DFT results

With Hartree-Fock, we obtain for spinel Ge3N4 (+2% uniaxial strain along [001]) a volume of 9.7 Å³/atom.
Calculations on TiGeO4 (Cmmm) (at 10 GPa) with PET-OMat-S (machine-learned potential) yield a volume of 9.8 Å³/atom.